Calculated properties

Nb2O5 (111) deposited on LuTaO4 (010) by r2SCAN+rVV10 with HSE06 band edges => valence band offset of the film with respect to the substrate 0.677 eV, conduction band offset of the film with respect to the substrate -0.924 eV
R-3m GeSb2Te4(0001) on Pnma CuSbS2(100) by r2SCAN+rVV10 with HSE06 band edges => valence band offset of the film with respect to the substrate 0.436 eV, conduction band offset of the film with respect to the substrate -0.976 eV
B6P (01-12) deposited on AlP (110) by r2SCAN+rVV10 with HSE06 band edges => valence band offset of the film with respect to the substrate -0.20 eV, conduction band offset of the film with respect to the substrate 0.74 eV
Aea2 Si2CN4(100) on Fm-3m HfO2(110) by r2SCAN+rVV10 with HSE06 band edges => valence band offset of the film with respect to the substrate 0.74 eV, conduction band offset of the film with respect to the substrate 1.08 eV
Li2Se (111) deposited on Na3P (0001) by r2SCAN+rVV10 with HSE06 band edges => valence band offset of the film with respect to the substrate -1.19 eV, conduction band offset of the film with respect to the substrate 1.33 eV
P4mm PbTiO3(100) on P63/mmc MoSe2(0001) by r2SCAN+rVV10 with HSE06 band edges => valence band offset of the film with respect to the substrate -0.61 eV, conduction band offset of the film with respect to the substrate 0.85 eV
VS4 (11-1) deposited on AgI (111)B by r2SCAN+rVV10 with HSE06 band edges => valence band offset of the film with respect to the substrate -0.04 eV, conduction band offset of the film with respect to the substrate -0.76 eV
NaF (100) deposited on Sr4As2O (001), lattice match 2 by r2SCAN+rVV10 with HSE06 band edges => valence band offset of the film with respect to the substrate -5.53 eV, conduction band offset of the film with respect to the substrate 1.55 eV
AgCl (111) deposited on GaAs (111)B, lattice match 3 by r2SCAN+rVV10 with HSE06 band edges => valence band offset of the film with respect to the substrate -1.51 eV, conduction band offset of the film with respect to the substrate -0.453 eV
LiRhO2 (10-14) deposited on cubic GeTe (100) by r2SCAN+rVV10 with HSE06 band edges => valence band offset of the film with respect to the substrate -1.42 eV, conduction band offset of the film with respect to the substrate 1.68 eV
AlSb (110) deposited on CdF2 (110) by r2SCAN+rVV10 with HSE06 band edges => valence band offset of the film with respect to the substrate 5.20 eV, conduction band offset of the film with respect to the substrate 1.53 eV
TiO2 (101) [I4_1/amd] deposited on cubic CdSe (110) by r2SCAN+rVV10 with HSE06 band edges => valence band offset of the film with respect to the substrate -2.43 eV, conduction band offset of the film with respect to the substrate -0.22 eV
PdSe (001) deposited on LaCuO2 (01-12) by r2SCAN+rVV10 with HSE06 band edges => valence band offset of the film with respect to the substrate 0.73 eV, conduction band offset of the film with respect to the substrate -2.18 eV
CaAgAs (10-10) deposited on Li3P (0001) by r2SCAN+rVV10 with HSE06 band edges => valence band offset of the film with respect to the substrate 0.937 eV
As2S3 (010) deposited on Bi2Te3 (0001) by r2SCAN+rVV10 with HSE06 band edges => valence band offset of the film with respect to the substrate -0.823 eV, conduction band offset of the film with respect to the substrate 1.62 eV
LiI (110) deposited on Ba2TiO4 (10-1) by r2SCAN+rVV10 with HSE06 band edges => valence band offset of the film with respect to the substrate 1.17 eV, conduction band offset of the film with respect to the substrate 0.366 eV
La3TaO7 (110) deposited on YOF (0001) by r2SCAN+rVV10 with HSE06 band edges => valence band offset of the film with respect to the substrate 1.47 eV, conduction band offset of the film with respect to the substrate -0.26 eV
Imma NiFe2O4(100) [spinel (110)] on F-43m GaAs(110) by r2SCAN+rVV10 with HSE06 band edges => valence band offset of the film with respect to the substrate -1.51 eV, conduction band offset of the film with respect to the substrate -0.31 eV
rhombohedral BaTiO3 (11-20) deposited on InSb (110) by r2SCAN+rVV10 with HSE06 band edges => valence band offset of the film with respect to the substrate -3.14 eV, conduction band offset of the film with respect to the substrate 0.44 eV
MgSe (100) deposited on As2Te3 (001) by r2SCAN+rVV10 with HSE06 band edges => valence band offset of the film with respect to the substrate -0.56 eV, conduction band offset of the film with respect to the substrate 1.31 eV
tetragonal PbTiO3 (100) deposited on Al5C3N (0001) by r2SCAN+rVV10 with HSE06 band edges => valence band offset of the film with respect to the substrate -1.41 eV, conduction band offset of the film with respect to the substrate -0.85 eV
LuVO4 (110) deposited on PtO2 (110) by r2SCAN+rVV10 with HSE06 band edges => valence band offset of the film with respect to the substrate -0.99 eV, conduction band offset of the film with respect to the substrate 1.32 eV
Pm-3m SrTiO3(100) on P-3m1 AgScSe2(10-14) by r2SCAN+rVV10 with HSE06 band edges => valence band offset of the film with respect to the substrate -3.00 eV, conduction band offset of the film with respect to the substrate -1.01 eV
rhombohedral GeTe (11-20) deposited on Ba3SiO5 (112) by r2SCAN+rVV10 with HSE06 band edges => valence band offset of the film with respect to the substrate 0.77 eV, conduction band offset of the film with respect to the substrate -3.46 eV